DFT results

## hexagonal As1 Ca1 Nb1 Se1 in P6₃mc
a calculation of effective masses (r²SCAN on HSE06's structure, without spin-orbit coupling) results
average effective mass of holes: 0.35 m0
electron DOS mass: 4.56 m0
m*_e along the lightest axis: 0.54 m0
maximum directional electron effective mass: 1.40 m0
vertical energy gap from the conduction band edge to the next band up: 0.59 eV
valence-band DOS effective mass: 0.33 m0

## trigonal Bi2 Mg2 Sr1 in P3̄m1
r²SCAN+rVV10, averaged at 300 K results
average effective mass of holes: 0.44 m0

## monoclinic Hg2 I1 In1 Se3 in P2₁
r²SCAN+rVV10, averaged at 300 K results
average effective mass of holes: 0.84 m0

## NaCl-type barium monoxide
a calculation of effective masses (r²SCAN on HSE06's structure, without spin-orbit coupling) results
average effective mass of holes: 1.03 m0
electron DOS mass: 1.19 m0
m*_e along the lightest axis: 0.51 m0
maximum directional electron effective mass: 0.51 m0
vertical energy gap from the conduction band edge to the next band up: 4.28 eV
valence-band DOS effective mass: 3.76 m0
expt.: BaO (phase not stated): electron mass = 0.59 m_e (600 K, Hall mobility)